* CuAl₃Se (R3̄m, rhombohedral): PBEsol magnetic moment 0.00 μB/formula unit
* Na₂MnGe₂Se₆ (I4/mcm, tetragonal): BLYP (remark: in its own antiferromagnetic order) magnetic moment 0.00 μB/formula unit